Calculated properties

Calculations on Tl2Al2Se3S (space group Pm, no. 6) with TPSSh (remark: doubtful) yield a refractive index at 193 nm of 2.091.
With PBEsol, we obtain for Cs5AuO2S (space group P4/mmm, no. 123) a refractive index at 193 nm of 1.507, an extinction coefficient at 193 nm of 0.832 and a long-wavelength refractive index (mean over directions) of 1.908.
Calculations on La5As4Bi (space group I4/mmm, no. 139) (-3% uniaxial strain along [110]) with r²SCAN (remark: doubtful) yield a refractive index at 193 nm of 1.631.